Task: estimate the PBEsol result for WGa (Cmcm).
Answer: formation energy per atom 0.21 eV/atom

Task: estimate the r2SCAN result for Mg4Zn2S3Se3 (P3m1).
Answer: formation energy per atom -1.33 eV/atom

Task: estimate the r2SCAN+U result for RbV3F9 (P6/mmm).
Answer: formation energy per atom -3.18 eV/atom

Task: estimate the r2SCAN result for SrCu2Se2 (I4/mmm).
Answer: formation energy per atom -0.97 eV/atom

Q: What does r2SCAN give for CaMgHgF6 (P4_2nm)?
A: The formation energy per atom is -3.17 eV/atom.

Task: estimate the r2SCAN result for SnS2 (P4_2/mnm).
Answer: formation energy per atom -0.31 eV/atom
As measured, SnS2 (P-3m1) has a formation enthalpy of -0.577 eV/atom (298 K).

Task: estimate the r2SCAN result for Au3InSn2 (I4/mmm).
Answer: formation energy per atom -0.13 eV/atom

Task: estimate the r2SCAN+U result for PbNi3(P2O7)2 (P2_1/c).
Answer: formation energy per atom -2.15 eV/atom

Q: What does r2SCAN+rVV10 give for SrEuGeSe4 (Ama2)?
A: The formation energy per atom is -1.49 eV/atom.

Task: estimate the PBEsol result for c-BAs.
Answer: formation energy per atom -0.04 eV/atom

Task: estimate the r2SCAN+D3(BJ) result for TaW3Se8 (P-6m2).
Answer: formation energy per atom -0.68 eV/atom

Task: estimate the r2SCAN result for Mg2Ru2O7 (I4_122).
Answer: formation energy per atom -1.68 eV/atom